formula	space group	case	functional	remark	result
Lu2TlF7	Cmmm	-	PBEsol	-	bulk modulus B_0 69 GPa
Mo3Ge0.25Ga0.75	Pm-3n	random alloy	r2SCAN	-	mixing energy per atom (ΔE_mix) -3.6 meV atom⁻¹; enthalpic interaction parameter -0.078 eV per shared site; crystal density 9.88 g/cc; excess volume relative to Vegard's law 0.0 %
ordered Ga₀.₅Al₁.₅O₃	C2/m, no. 12	(1 0 0) face	G0W0 from r2SCAN, with the vacuum from r2SCAN	-	E_vac − E_VBM (G0W0, lowest-energy surface) 8.84 eV; G0W0 electron affinity of the most stable surface 1.88 eV
Ca₃SbBO₃	P6₃/mmc, no. 194	Be incorporated on the B sublattice (BeB), at the chemical potential limit most favorable to the defect	r2SCAN with HSE06 band edges	further charges may be stable	defect formation energy with E_F halfway between the VBM and CBM 0.46 eV
amorphous Si₂N₂O	-	Au interstitial (Auᵢ), mean value for the sites sampled	r2SCAN	the same calculation in HSE06 failed its lab check in oxides; a learned potential made the glass	ε(+2/+1) − E_v -0.63 eV; ε(+1/0) − E_v 1.67 eV; ε(0/-1) − E_v 1.50 eV; ε(+1/-1) − E_v 1.58 eV
NaAuP₂	C2/c, no. 15	-	r2SCAN	-	d_NN(P–P) 2.20 Å; nearest-neighbour bond length d(Au–P) 2.37 Å; nearest-neighbour bond length d(Na–Au) 2.98 Å
Sr₂Zn₅Ge₃	Cmm2, no. 35	Li incorporated on the Zn sublattice (LiZn) (next to 1 Ge and 4 Zn), 1 of 15 replaced	PBEsol	-	substitutional energy 0.31 eV
Be2SnSiP4	I-4	119Sn Mössbauer spectrum	r2SCAN	-	tin isomer shift referenced to SnO₂ or CaSnO₃ 1.62 mm/s; quadrupolar splitting for Sn 0.06 mm/s; principal EFG component V_zz at the Sn site -0.78 ×10²¹ V/m²; η of the EFG at Sn 0.00
Li₃Dy₂HoSe₆	C2/m, no. 12	-	HSE06	4f levels left out	calculated lowest direct bandgap 2.96 eV
SrScRuO₆	P312, no. 149	-	r2SCAN	-	nearest-neighbour bond length d(Ru–O) 1.88 Å; nearest-neighbour bond length d(Sc–O) 2.08 Å; nearest-neighbour bond length d(Sr–O) 2.52 Å
ordered Ta₀.₅Nb₀.₅Al₃	Cmmm, no. 65	-	PET-OMAD-S (machine-learned potential)	-	transverse sound velocity v_t of the polycrystalline aggregate 3.859 km s⁻¹; θ_D from elastic constants 508.1 K
CaB₂TeO₆	R-3, no. 148	-	r2SCAN	-	abs(C_Q) for O 4.40 MHz; frequency of the uppermost O NQR line 1.17 MHz